Calculated properties

CeCmO4 [I41/amd] was studied in r2SCAN meta-GGA, where its unit cell volume (24 atoms) equals 317.5 Å³ and its volume per atom equals 13.23 Å³.
Within PET-OMAD-S (machine-learned potential), BrCs2I [P4/mmm, tetragonal] is found to have a cell volume of 168.5 Å³, a number of formula units Z of 1 and a volume per atom of 42.11 Å³.
Within r2SCAN+SOC, Pt7Sb [Fm-3m, cubic] is found to have a volume of the conventional unit cell (Z = 4) of 509.1 Å³.
Fe2PSiY [I4mm, tetragonal] was studied in r2SCAN meta-GGA, where its cell volume equals 141.3 Å³, its number of formula units Z equals 2 and its volume per atom equals 14.13 Å³.
elpasolite F6NaRb2Sc was studied in DFT (PBEsol), where its unit cell volume equals 631.2 Å³ and its number of atoms in the cell equals 40.
Sr3CaO4 [Cmmm] was studied in r2SCAN meta-GGA, where its cell volume (16 atoms) equals 261.3 Å³ and its volume per atom equals 16.33 Å³.
Within PET-OMat-S (machine-learned potential), kesterite copper zinc tin sulfide is found to have a cell volume V (16 atoms) of 325.5 Å³.
As2GaN3 [P3m1, trigonal] was studied in r2SCAN+SOC, where its unit cell volume equals 98.87 Å³ and its number of formula units Z equals 1.
Within r2SCAN+SOC, Ag2HgLaSi [I4mm, tetragonal] is found to have a unit cell volume (Z = 2) of 218.4 Å³.
Within PET-OMAD-S (machine-learned potential), GeHfO8Sn2 [Cmm2, orthorhombic] is found to have a cell volume (Z = 2) of 276.6 Å³.
Within r2SCAN+rVV10, La5P4Te [Immm, orthorhombic] is found to have a unit-cell volume of 575.8 Å³ and a number of formula units Z of 2.
Within r2SCAN meta-GGA, As2CsDy2Ge4Ru6 [I4/mmm, tetragonal] is found to have a unit cell volume (Z = 2) of 601.5 Å³.